Calculated properties

At the r2SCAN+SOC level, rhombohedral Ba8As3PBr4 (#166) shows a valence-band spin splitting of 0.00 meV, a coefficient α of the SOC-induced valence-band spin splitting of 0.00 eV Å, a conduction-band spin splitting of 0.00 meV and a conduction band spin splitting parameter αc of 0.00 eV Å.

At the r2SCAN level, tetragonal Zn3Ti2 (#83) shows an incompressibility of 109 GPa.

At the r2SCAN level, tetragonal PdRh2Ta (#123) shows an EFG tensor eigenvalue Vzz for Pd of -4.00 ×10²¹ V/m², a Pd quadrupolar asymmetry parameter ηQ of 0.00, a Pd quadrupolar coupling magnitude of 63.8 MHz and a highest Pd NQR frequency of 19.1 MHz.

According to r2SCAN+rVV10, cubic MnAg3TlSe4 (#215) has an EFG tensor eigenvalue Vzz for Tl of 0.00 ×10²¹ V/m², an EFG tensor eigenvalue Vzz for Ag of -2.22 ×10²¹ V/m², an Ag quadrupolar asymmetry parameter ηQ of 0.00, an EFG tensor eigenvalue Vzz for Mn of 0.00 ×10²¹ V/m², an EFG tensor eigenvalue Vzz for Se of 7.20 ×10²¹ V/m² and a Se quadrupolar asymmetry parameter ηQ of 0.00.

According to r2SCAN, the (10-11) surface of La2Ni3Ru (R-3m) (ending in Ni over La and, on the other side, ending in La over Ni2Ru) has an averaged surface energy E_surf of 1.32 J/m^2 and a directionally averaged mean tensile surface stress f of 4.0 N/m.

At the r2SCAN level, orthorhombic Zn2Ag3La (#63) shows a shortest Ag–Zn bond length of 2.59 Å and a shortest La–Ag bond length of 3.26 Å.

At the r2SCAN level, tetragonal AuAg6Pt (#123) shows a number of electrons in occupied 5d states per Pt atom of 9.3, a mean energy of the filled platinum 5d states measured from the Fermi level of -2.20 eV, a number of electrons in occupied 4d states per Ag atom of 9.9, a mean energy of the filled silver 4d states measured from the Fermi level of -4.56 eV, a number of electrons in occupied 5d states per Au atom of 9.8 and a mean energy of the filled gold 5d states measured from the Fermi level of -4.29 eV.

At the PBEsol level, orthorhombic Cu2AgMo (#25) shows a volume per atom of 14 Å³ per atom.

At the HSE06 level, monoclinic dicalcium pyrophosphate (#12) shows a theoretical VBM–CBM gap of 7.2 eV. As measured, Ca2P2O7 (phase not stated) has an optical gap of 8.3 eV.

According to r2SCAN, Ba2Zn4Sn3Bi (P-4m2) has an interband ε2 at 0.5 eV of 37, an interband ε2 at 0.75 eV of 25, an interband ε2 at 1 eV of 14, an interband ε2 at 1.25 eV of 11, an interband ε2 at 1.5 eV of 15 and an interband ε2 at 2 eV of 25.

At the r2SCAN+U level, triclinic CaCo2P4O14 (#1) shows an E_hull of 49 meV/atom and a density of 3.38 g/cm3.

According to v2-sregTM, Na2ScCrSe4 (P2/m) (spins up-up-down) has a net spin moment of 0.1 μB/atom.

At the HSE06 level, an Al(Y)-Hf(Y) pair in C-type yttrium(III) oxide shows a M_tot (q = +2) of 1 μ_B, a M_tot (q = +1) of 0 μ_B, a M_tot (q = 0) of 1 μ_B and a M_tot (q = -1) of 0 μ_B.

At the r2SCAN+rVV10 level, tetragonal Cu2Bi2CaO4Te2 (#139) shows a volume per atom of 19 Å³ per atom.

At the r2SCAN+rVV10 level, Ima2 Ba2In2O5(100) on C2/m Ga2O3(100) shows a shortest nearest-neighbour distance across the interface of 1.85 Å.

According to HSE06+SOC, hole-type charge carriers in monoclinic Zn3TeS2 (#9) has a thermopower at 900 K for a doping level of 1e+18 cm⁻³ of 670 μV/K, a thermopower at 900 K for a doping level of 1e+19 cm⁻³ of 473 μV/K, a thermopower at 900 K for a doping level of 1e+20 cm⁻³ of 281 μV/K and a thermopower at 900 K for a doping level of 1e+21 cm⁻³ of 117 μV/K.

At the r2SCAN level, tetragonal Zn2Au7Ag (#139) shows an electronic density of states N(EF) with SO coupling of 0.26 per eV per atom.

According to HSE06, Pt8Pd2ZnHg (I4/mmm) (on the lattice of Pt8Ni2ZnHg) has a theoretical VBM–CBM gap of 0.0 eV.

According to LDA (VWN), Y3Ni2MnAl3 (P-62m) (spins up-up-down) has a net spin moment of 0.1 μB/atom.

According to r2SCAN, tetragonal Pd5MgP (#123) has a shear modulus G of 61.2 GPa, a modulus of elasticity of 163 GPa, a Poisson ratio (ν) of 0.33, a density of 9.25 g/cm3, a bulk modulus (K) of 159 GPa and a universal elastic anisotropy (AU) of 0.68.

According to r2SCAN+U, thortveitite-type manganese(II) pyroarsenate has an As quadrupolar coupling magnitude of 118 MHz and a highest As NQR frequency of 59.0 MHz.

According to r2SCAN, tetragonal TaZn2LaBa2O8 (#123) has an elastic constant C11 of 285 GPa, an elastic constant C12 of 131 GPa, an elastic constant C13 of 75.9 GPa, an elastic constant C33 of 224 GPa, an elastic constant C44 of 61.4 GPa and an elastic constant C66 of 109 GPa.

At the r2SCAN level, tetragonal Zn3Rh2 (#83) shows an absorptive part ε2 of the interband dielectric function averaged from 800 to 2500 nm of 28.

At the r2SCAN+U level, monoclinic CrSO4F (10-1) (#15) (top layer O, then CrSO2F, from the bulk band edges) shows a surface EA of 5.1 eV.

At the r2SCAN+rVV10 shifted to the HSE06 gap level, monoclinic C4H5N3S (#14) shows a direct optical absorption onset E_onset at 1 μm⁻¹ of 3.54 eV, a theoretical E_onset − Eg of 0.05 eV, a direct optical absorption onset E_onset at 10 μm⁻¹ of 3.79 eV, a direct absorption coefficient at 589 nm of 0.00 per μm and a maximum theoretical PV efficiency for a 0.5-micrometer-thick absorber (direct absorption only) of 1.1 %.

At the r2SCAN+rVV10 level, rhombohedral MoNb2Te4Se2 (#160) shows a volume per atom of 25 Å³ per atom.

At the HSE06 level, monoclinic Au2NiZnO6 (#15) shows a theoretical VBM–CBM gap of 0.0 eV.

At the r2SCAN level, Cu2MgIn2S5 (Cm) shows a pressure coefficient of the highest-frequency mode of 8.2 cm-1/GPa, a Grueneisen coefficient of the highest-lying vibrational mode of 1.49, a min. Grüneisen γ (modes ≥ 50 cm-1) of -1.6 and a K0 of 70 GPa.

At the r2SCAN+SOC level, NaTlS2 (R-3m) shows a valence-band spin splitting of 0.00 meV, a coefficient α of the SOC-induced valence-band spin splitting of 0.00 eV Å, a conduction-band spin splitting of 0.00 meV and a conduction band spin splitting parameter αc of 0.00 eV Å.

According to HSE06, tetragonal FeLaBaO4 (#107) has a theoretical minimum direct band gap of 3.49 eV.

At the r2SCAN level, a La(Hf)-Nb(Hf) pair in monoclinic hafnium dioxide shows a (+/0) charge transition level above the VBM of 0.01 eV, a (0/−) charge transition level above the VBM of 3.37 eV and a (−/2−) charge transition level above the VBM of 3.99 eV.

At the derived from HSE06, and from the study of self-trapping (r2SCAN, with the carrier's self-interaction removed), with any spin-orbit correction level, LiCu4Mg5(SO4)5F5 (P-1) shows a theoretical band gap (including any spin-orbit correction) minus the self-trapped hole level depth of 1.50 eV.